According to r2SCAN+U, tetragonal MoAlBa₂O₆ in I4/mmm, tetragonal has a number of electrons in occupied 2p states per O atom of 5.1 and an occupied O 2p band center relative to the valence band maximum of -3.50 eV.
At the DFT (r2SCAN) level, rhombohedral Ag₁₂Te₆Se in R3̄, rhombohedral shows a number of electrons in occupied 4p states per Se atom of 4.9 and a mean energy of the filled selenium 4p states measured from the Fermi level of -2.73 eV.
At the DFT (r2SCAN) level, orthorhombic Zr₃HfGe₂ in Fmm2, orthorhombic shows a number of electrons in occupied 5d states per Hf atom of 3.0, a mean energy of the filled hafnium 5d states measured from the Fermi level of -1.49 eV, a number of electrons in occupied 4d states per Zr atom of 3.1, a mean energy of the filled zirconium 4d states measured from the Fermi level of -1.46 eV, a number of electrons in occupied 4s states per Ge atom of 1.3 and a mean energy of the filled germanium 4s states measured from the Fermi level of -8.94 eV.
According to r2SCAN+rVV10, monoclinic SrTlGeCl₅ in C2/c, monoclinic has a number of electrons in occupied 3p states per Cl atom of 5.5 and an occupied Cl 3p band center relative to the valence band maximum of -2.22 eV.
According to DFT (r2SCAN), orthorhombic RuCeB₂ in Pnma, orthorhombic has a number of electrons in occupied 2p states per B atom of 2.3 and a mean energy of the filled boron 2p states measured from the Fermi level of -4.00 eV.
At the DFT (r2SCAN) level, tetragonal ZrGeSb in P4/nmm, tetragonal shows a number of electrons in occupied 5s states per Sb atom of 1.6, a mean energy of the filled antimony 5s states measured from the Fermi level of -9.24 eV, a number of electrons in occupied 5p states per Sb atom of 3.4 and a mean energy of the filled antimony 5p states measured from the Fermi level of -2.66 eV.
According to r2SCAN+rVV10, triclinic C₁₃H₉BCl₃N in P1̄, triclinic has a number of electrons in occupied 2p states per N atom of 3.5, an occupied N 2p band center relative to the valence band maximum of -5.96 eV, a number of electrons in occupied 3p states per Cl atom of 5.3 and an occupied Cl 3p band center relative to the valence band maximum of -2.28 eV.
At the DFT (r2SCAN) level, tetragonal Ag₂YCa₂ in P4/mbm, tetragonal shows a number of electrons in occupied 4d states per Y atom of 2.3, a mean energy of the filled yttrium 4d states measured from the Fermi level of -1.13 eV, a number of electrons in occupied 4d states per Ag atom of 9.8 and a mean energy of the filled silver 4d states measured from the Fermi level of -5.15 eV.
According to DFT (r2SCAN), hexagonal Al₃Sc₁₀Sb₃ in P6̄2m, hexagonal has a number of electrons in occupied 5p states per Sb atom of 3.9 and a mean energy of the filled antimony 5p states measured from the Fermi level of -3.40 eV.
According to DFT (r2SCAN), monoclinic TmEr₂K₃O₆ in C2/m, monoclinic has a number of electrons in occupied 3p states per K atom of 6.0, an occupied K 3p band center relative to the valence band maximum of -12.23 eV, a number of electrons in occupied 5d states per Er atom of 1.2, an occupied Er 5d band center relative to the valence band maximum of -1.70 eV, a number of electrons in occupied 5d states per Tm atom of 1.2 and an occupied Tm 5d band center relative to the valence band maximum of -1.69 eV.
According to DFT (r2SCAN), orthorhombic VAg₅S₄F₂ in Amm2, orthorhombic has a number of electrons in occupied 2p states per F atom of 5.7 and an occupied F 2p band center relative to the valence band maximum of -4.23 eV.
According to DFT (r2SCAN), tetragonal BeMgS₂ in P4̄m2, tetragonal has a number of electrons in occupied 3p states per S atom of 5.0 and an occupied S 3p band center relative to the valence band maximum of -2.03 eV.
According to DFT (r2SCAN), tetragonal MoW₅V₄ in P4/mmm, tetragonal has a number of electrons in occupied 3d states per V atom of 3.9, a mean energy of the filled vanadium 3d states measured from the Fermi level of -1.65 eV, a number of electrons in occupied 5d states per W atom of 5.0, a mean energy of the filled tungsten 5d states measured from the Fermi level of -2.32 eV, a number of electrons in occupied 4d states per Mo atom of 5.3 and a mean energy of the filled molybdenum 4d states measured from the Fermi level of -2.81 eV.
According to r2SCAN+rVV10, tetragonal HgLi₂GeSe₄ in I4̄2m, tetragonal has a number of electrons in occupied 5d states per Hg atom of 10, an occupied Hg 5d band center relative to the valence band maximum of -6.01 eV, a number of electrons in occupied 4s states per Ge atom of 1.3, an occupied Ge 4s band center relative to the valence band maximum of -9.29 eV, a number of electrons in occupied 4p states per Ge atom of 2.2 and a number of electrons in occupied 4p states per Se atom of 4.8.
At the DFT (r2SCAN) level, rhombohedral SnScO₂ in R3̄m, rhombohedral shows a number of electrons in occupied 2p states per O atom of 5.0 and a mean energy of the filled oxygen 2p states measured from the Fermi level of -4.35 eV.
At the DFT (r2SCAN) level, monoclinic Bi₅GaPt₄ in C2/m, monoclinic shows a number of electrons in occupied 5d states per Pt atom of 9.0, a mean energy of the filled platinum 5d states measured from the Fermi level of -3.43 eV, a number of electrons in occupied 4s states per Ga atom of 1.2, a mean energy of the filled gallium 4s states measured from the Fermi level of -7.31 eV, a number of electrons in occupied 4p states per Ga atom of 2.1 and a number of electrons in occupied 6s states per Bi atom of 1.9.
At the DFT (r2SCAN) level, Cd3Sc2Ge3O12 in Ia-3d shows a number of electrons in occupied 4p states per Ge atom of 1.0, an occupied Ge 4p band center relative to the valence band maximum of -3.57 eV, a number of electrons in occupied 2p states per O atom of 5.1 and an occupied O 2p band center relative to the valence band maximum of -2.03 eV.
According to r2SCAN+rVV10, orthorhombic HgSb₂ in Cmcm, orthorhombic has a number of electrons in occupied 5d states per Hg atom of 9.9, a mean energy of the filled mercury 5d states measured from the Fermi level of -7.37 eV, a number of electrons in occupied 5s states per Sb atom of 1.8, a mean energy of the filled antimony 5s states measured from the Fermi level of -9.45 eV, a number of electrons in occupied 5p states per Sb atom of 3.4 and a mean energy of the filled antimony 5p states measured from the Fermi level of -3.37 eV.
According to DFT (r2SCAN), monoclinic In₂Pd₄Ba₃ in C2/m, monoclinic has a number of electrons in occupied 5p states per In atom of 2.2 and a mean energy of the filled indium 5p states measured from the Fermi level of -2.32 eV.
At the DFT (r2SCAN) level, trigonal AmTh₂O₆ in P3̄m1, trigonal shows a number of electrons in occupied 5f states per Am atom of 5.8, an occupied Am 5f band center relative to the valence band maximum of -1.46 eV, a number of electrons in occupied 2p states per O atom of 4.7 and an occupied O 2p band center relative to the valence band maximum of -2.84 eV.
According to r2SCAN+rVV10, Pb(HF)2(AsF6)2 in P-1 has a number of electrons in occupied 6s states per Pb atom of 1.9, an occupied Pb 6s band center relative to the valence band maximum of -3.36 eV, a number of electrons in occupied 6p states per Pb atom of 0.6, an occupied Pb 6p band center relative to the valence band maximum of -3.33 eV, a number of electrons in occupied 4s states per As atom of 0.6 and an occupied As 4s band center relative to the valence band maximum of -8.92 eV.
According to DFT (r2SCAN), Ca2NiPd3Sn4 in P-4m2 has a number of electrons in occupied 5p states per Sn atom of 3.0 and a mean energy of the filled tin 5p states measured from the Fermi level of -2.94 eV.
At the DFT (r2SCAN) level, trigonal PdCeF₆ in P3̄1c, trigonal shows a number of electrons in occupied 2p states per F atom of 5.5 and an occupied F 2p band center relative to the valence band maximum of -3.46 eV.
At the r2SCAN+U level, monoclinic UKRb₂O₄ in C2/m, monoclinic shows a number of electrons in occupied 5f states per U atom of 2.6, an occupied U 5f band center relative to the valence band maximum of -1.47 eV, a number of electrons in occupied 2p states per O atom of 4.9 and an occupied O 2p band center relative to the valence band maximum of -2.70 eV.
At the DFT (r2SCAN) level, tetragonal PdK₂RbF₅ in P4/mbm, tetragonal shows a number of electrons in occupied 2p states per F atom of 5.7 and an occupied F 2p band center relative to the valence band maximum of -2.79 eV.
At the DFT (r2SCAN) level, orthorhombic Pd₅LaGe₂ in Immm, orthorhombic shows a number of electrons in occupied 5d states per La atom of 2.0, a mean energy of the filled lanthanum 5d states measured from the Fermi level of -2.68 eV, a number of electrons in occupied 4f states per La atom of 0.2, a mean energy of the filled lanthanum 4f states measured from the Fermi level of -2.19 eV, a number of electrons in occupied 4d states per Pd atom of 9.3 and a mean energy of the filled palladium 4d states measured from the Fermi level of -3.34 eV.
According to DFT (r2SCAN), monoclinic ScNbP₂O₁₂S in Cc, monoclinic has a number of electrons in occupied 3p states per S atom of 1.2, an occupied S 3p band center relative to the valence band maximum of -6.86 eV, a number of electrons in occupied 2p states per O atom of 4.9 and an occupied O 2p band center relative to the valence band maximum of -3.12 eV.
According to r2SCAN+rVV10, rhombohedral InPb₂NaCl₆ in R3, rhombohedral has a number of electrons in occupied 3p states per Cl atom of 5.5 and an occupied Cl 3p band center relative to the valence band maximum of -2.59 eV.
At the r2SCAN+rVV10 level, monoclinic C₁₂H₁₄N₂NiO₄ in C2/c, monoclinic shows a number of electrons in occupied 2p states per C atom of 2.6, an occupied C 2p band center relative to the valence band maximum of -5.47 eV, a number of electrons in occupied 2p states per O atom of 4.7 and an occupied O 2p band center relative to the valence band maximum of -4.00 eV.
At the DFT (r2SCAN) level, orthorhombic PdZr₅ in Cmmm, orthorhombic shows a number of electrons in occupied 4d states per Zr atom of 3.1, a mean energy of the filled zirconium 4d states measured from the Fermi level of -1.48 eV, a number of electrons in occupied 4d states per Pd atom of 9.2 and a mean energy of the filled palladium 4d states measured from the Fermi level of -3.87 eV.
According to r2SCAN+rVV10, triclinic C₇H₁₆ClN₃SSn in P1̄, triclinic has a number of electrons in occupied 3p states per Cl atom of 5.6 and an occupied Cl 3p band center relative to the valence band maximum of -1.88 eV.
At the DFT (r2SCAN) level, NbFePd14 in P4/mmm shows a number of electrons in occupied 4d states per Nb atom of 3.8, a mean energy of the filled niobium 4d states measured from the Fermi level of -3.41 eV, a number of electrons in occupied 3d states per Fe atom of 6.3, a mean energy of the filled iron 3d states measured from the Fermi level of -4.09 eV, a number of electrons in occupied 4d states per Pd atom of 9.3 and a mean energy of the filled palladium 4d states measured from the Fermi level of -2.75 eV.